Simulation summary

[r²SCAN+U+rVV10] triclinic CsSrFe₂Br₈ (P-1): E_hull = 96 meV atom⁻¹, calculated density = 3.68 g/cm3
[r²SCAN+rVV10] monoclinic C₁₄H₁₈Ag₂Br₄N₂ (P2₁/c): E_hull = 157 meV atom⁻¹, E_coh per atom = 4.44 eV per atom, calculated density = 2.57 g/cm3
[r²SCAN+rVV10] monoclinic Na₃LaU₂Se₆ (C2/m): E_hull = 1 meV atom⁻¹, E_coh per atom = 4.70 eV per atom, calculated density = 5.91 g/cm3, SOC-corrected formation energy = -1.692 eV per atom
[r²SCAN+rVV10] monoclinic TlAgInBr₅ (C2/c): E_hull = 51 meV atom⁻¹, E_coh per atom = 2.76 eV per atom, calculated density = 5.15 g/cm3, SOC-corrected formation energy = -0.783 eV per atom
[r²SCAN+rVV10] C18H20B2F6MnN12Sb (P-1): E_hull = 276 meV atom⁻¹, E_coh per atom = 4.85 eV per atom, calculated density = 2.01 g/cm3, SOC-corrected formation energy = -0.391 eV per atom
[r²SCAN+rVV10] orthorhombic CsGaGeSe₃ (Cmcm): E_hull = 83 meV atom⁻¹, E_coh per atom = 3.46 eV per atom, calculated density = 4.91 g/cm3
[r²SCAN+rVV10] monoclinic NaBiMgSe₃ (P2₁/m): E_hull = 24 meV atom⁻¹, E_coh per atom = 3.31 eV per atom, calculated density = 5.65 g/cm3, SOC-corrected formation energy = -0.989 eV per atom
[DFT (r2SCAN)] rhombohedral CsIO₃ (R3m): E_hull = 0.0 meV atom⁻¹, E_coh per atom = 3.11 eV per atom, calculated density = 4.96 g/cm3, SOC-corrected formation energy = -1.009 eV per atom [experimental value: CsIO3 (cubic, Pm-3m): density = 4.85 g/cm³; CsIO3 (phase not stated): formation enthalpy = -525.9 kJ/mol, or -1.09 eV/atom (298 K)]
[r²SCAN+rVV10] rhombohedral Tl₈TeCl₆ (R-3): E_hull = 88 meV atom⁻¹, E_coh per atom = 2.90 eV per atom, calculated density = 6.71 g/cm3, SOC-corrected formation energy = -0.871 eV per atom
[r²SCAN+rVV10] monoclinic PdSb₂S₄ (P2₁/c): E_hull = 0.0 meV atom⁻¹, E_coh per atom = 3.55 eV per atom, calculated density = 4.89 g/cm3, SOC-corrected formation energy = -0.355 eV per atom
[DFT (r2SCAN)] monoclinic Na₃BP₂ (P2₁/c): E_hull = 6 meV atom⁻¹, E_coh per atom = 3.17 eV per atom, calculated density = 1.72 g/cm3 [experimental value: density = 1.696 g/cm³ (monoclinic, single crystal, X-ray density)]
[r²SCAN+U] trigonal KNpF₆ (P-31c): E_hull = 5 meV atom⁻¹, calculated density = 4.04 g/cm3